First-principles data

Formula, Space group, Method, Result
aluminum orthoniobate, Imm2, PBEsol, unit cell volume (12 atoms) 201.6 Å³
elemental bismuth, I41/amd, PBE, volume of the conventional unit cell 136.0 Å³; number of atoms in the cell 4; volume per atom 34.00 Å³
Hg2MgS2Se, P3m1, PBEsol, cell volume V (Z = 1) 153.9 Å³
CuIr2Zr, P4/mmm, r2SCAN, conventional cell volume 60.12 Å³; number of formula units Z 1
AlAuHf2, I4/mmm, rSCAN, unit cell volume (Z = 2) 149.0 Å³
AsCTi4, I-4m2, PBEsol, unit cell volume (12 atoms) 194.1 Å³
tetragonal scheelite bismuth vanadium tetraoxide, -, r²SCAN+D3, unit cell volume (24 atoms) 301.7 Å³
Cu2STe, Cmc21, PET-OMAD-S (machine-learned potential), cell volume (16 atoms) 316.5 Å³
MgNb2O5, Cmcm, HSE06, volume of the unit cell 395.6 Å³; number of atoms in the cell 32; volume per atom 12.36 Å³
MnPtSb, F-43m, r2SCAN, volume of the unit cell 240.2 Å³; number of formula units Z 4
Mg5S2Se2Te, Imm2, LDA, cell volume V 514.0 Å³; number of atoms in the cell 20
TaNbO5, Pmc21, PET-MAD-S 1.6 (machine-learned potential), unit cell volume 250.6 Å³; number of atoms in the cell 14
CrO6TeY, P-31c, r²SCAN+U, unit-cell volume 220.9 Å³; number of formula units Z 2
As2O2Pt, R-3m, vdW-DF-cx, "unit cell volume (hexagonal axes, 15 atoms) 241.4 Å³"
double perovskite Ca2CrO6Os, -, r²SCAN+U, conventional cell volume (Z = 2) 223.2 Å³
Ag5Cu3, I4mm, EAM (force field), unit cell volume 242.0 Å³; number of atoms in the cell 16; volume per atom 15.12 Å³